| compound | space group | method | remark | magnetic moment per formula unit [μB] |
|---|---|---|---|---|
| NaLiZnS2 | P3m1 | r²SCANh | - | 0.00 |
| orthorhombic Ba<sub>5</sub>Bi<sub>3</sub>F | Pnma | r²SCAN+rVV10 | - | 0.00 |
| Sr7Mg | P4/mmm | DFT-r2SCAN | - | 0.00 |
| trigonal AlCoCu<sub>2</sub> | P-3m1 | DFT-PBEsol | - | 0.00 |
| monoclinic BrHg<sub>2</sub> | C2/m | r²SCAN+D4 | - | 0.00 |
| Mn2Co3IrSi2 | Pn-3m | DFT-r2SCAN | - | 10.0 |
| cubic Ni<sub>2</sub>SnZr | Fm-3m | DFT-r2SCAN | - | 0.00 |
| tetragonal CoCuO<sub>4</sub> | I4<sub>1</sub>md | DFT (LDA) | another spin order may be lower | 1.88 |